DFT results

Crystal & Space group & Functional & Remark & Result \\
\hline
MgAl$_4$O$_7$ & C2/c, monoclinic & r2SCAN & - & total magnetic moment 0.00 μB per formula unit \\
MgCr$_4$S$_8$ & R3m, rhombohedral & HSE06 & - & total magnetic moment 10.00 μB/formula unit \\
ReB$_2$S$_4$ & P-1, triclinic & r2SCAN+rVV10 & - & magnetic moment 0.00 μB/formula unit \\
Sc$_2$Cr$_3$S$_{12}$ & P321, trigonal & r2SCAN & the magnetic order is undecided & magnetic moment 9.00 μB per formula unit \\
Ac$_2$MgHfO$_6$ & P2$_1$/c, monoclinic & r2SCAN & - & magnetic moment per formula unit 0.00 μB \\
rutile iron(II) fluoride & P4$_2$/mnm, tetragonal & r2SCAN+U & - & magnetic moment per formula unit 0.00 μB \\
Cr$_4$MoN$_3$ & P6$_3$/mmc, hexagonal & r2SCAN & - & magnetic moment per formula unit 0.00 μB \\
ZrNbTe$_8$ & P4/mcc, tetragonal & r2SCAN+rVV10 & - & net magnetic moment 0.00 μB/formula unit \\
Sc$_2$MgN & P6$_3$/mmc, hexagonal & r2SCAN & - & net magnetic moment 0.00 μB per formula unit \\
Mg2AsN3 & Cmc21 & r2SCAN & - & magnetic moment per formula unit 0.00 μB \\
ZnMn$_4$F$_{10}$ & R-3m, rhombohedral & r2SCAN+U & - & net magnetic moment 0.00 μB/formula unit \\
Be$_4$BPS$_4$ & R3m, rhombohedral & HSEsol & - & magnetic moment 0.00 μB/formula unit \\